Calculations on LaPbSbO6 [P312] with DFT (r2SCAN) (remark: without LO-TO splitting) yield a highest-frequency Γ mode without LO–TO splitting of 658 cm^-1.

With DFT (PBEsol), we obtain for SrAg2Ga2 [I4/mmm] (remark: without LO-TO splitting) a highest-frequency Γ mode without LO–TO splitting of 198 cm^-1.

With DFT (r2SCAN), we obtain for Ba3BP3O12 [Ibca] (remark: without LO-TO splitting) a highest-frequency Γ mode without LO–TO splitting of 1169 cm^-1.

With PET-OMat-S (machine-learned potential), we obtain for ilmenite-type NiMnO3 ((0001) biaxial strain, ε = -2%) (remark: without LO-TO splitting) a highest-frequency Γ mode without LO–TO splitting of 644 cm^-1.

With r²SCAN+rVV10, we obtain for C16H20CuN4O6 [P-1] (remark: has imaginary modes; without LO-TO splitting) a highest-frequency Γ mode without LO–TO splitting of 3768 cm^-1.

With DFT (PBEsol), we obtain for Zn3HgSe2Te2 [Pm] (remark: without LO-TO splitting) a highest-frequency Γ mode without LO–TO splitting of 213 cm^-1.

With MACE-MPA-0 (machine-learned potential), we obtain for cesium tin chloride [I4/mcm] (remark: without LO-TO splitting) a highest-frequency Γ mode without LO–TO splitting of 280 cm^-1.

With DFT (r2SCAN), we obtain for Ga2Rh2Ge [P-3m1] (remark: without LO-TO splitting) a highest-frequency Γ mode without LO–TO splitting of 232 cm^-1.